First-principles data

compound	symmetry	case	theory	remark	result
ordered Hg₀.₁₂₅Cd₀.₈₇₅Te	F4̄3m	cadmium vacancy diffusion, ion charge: 2, path: the easiest	r²SCAN+rVV10 on a learned potential's paths	-	migration barrier 1.01 eV
wurtzite gallium(III) nitride	-	platinum interstitial migration, q = 0	DFT-r2SCAN	this method missed its lab check	migration barrier in the (0 0 1) plane 1.17 eV
strontium hafnate	Pnma	strontium vacancy diffusion, ion charge: 2, path: the easiest	HSE06 on a learned potential's paths	-	migration barrier 3.36 eV
Al₆MoTi	P4/mmm	aluminum interstitial migration, path: the easiest	r²SCAN on a learned potential's paths	-	migration barrier 0.92 eV
ordered Ba₀.₂₅Sr₀.₇₅TiO₃	P4/mmm	barium vacancy diffusion, ion charge: 2, path: the easiest	HSE06 on a learned potential's paths	-	migration barrier 4.46 eV
TiGdO₃	Pnma	oxygen interstitial migration, ion charge: -2, path: the easiest	r²SCAN+U on a learned potential's paths	-	migration barrier 0.46 eV
δ-tungsten carbide	-	carbon vacancy diffusion, path: the easiest	r²SCAN on a learned potential's paths	-	migration barrier 3.72 eV
3C-silicon carbide	-	titanium interstitial migration, q = +4	DFT-r2SCAN	this method missed its lab check	migration energy barrier for 3D percolation 3.50 eV
Al2O3	-	N migration by the interstitial mechanism, corundum, charge +3	RPA+ on HSE06's orbitals	r2SCAN's barrier changed by +0.36 eV from the smaller supercell to the larger, so it may not be converged in the cell's size; r2SCAN's value in the smaller cell, where this and the later corrections are taken, differs from the larger cell's by 0.36 eV; this method missed its lab check	migration energy barrier for 3D percolation 3.38 eV
zinc-blende gallium antimonide	-	potassium interstitial migration, q = +1	RPA+ on HSE06's orbitals	-	migration energy barrier for 3D percolation 1.48 eV
orthorhombic yttrium trifluoride	-	carbon interstitial migration, q = -2, unpaired electrons: 2	DFT-HSE06	-	energy barrier for migration along [0 0 1] 0.87 eV
zinc-blende indium(III) phosphide	-	vacancy-mediated magnesium diffusion on the indium sublattice, q = -4	CCSD(T) embedded in RPA+	The guest and the vacancy have formal charges of one sign, so they may repel, and be kept together only by the definition; In r2SCAN a form with the empty site further from the guest, or the host further rearranged, lies up to 0.2 eV below the lowest compact form; The region's orbitals weren't clearly set apart from the rest in both structures, so the two regions may not be alike; this method missed its lab check	migration energy barrier for 3D percolation 1.66 eV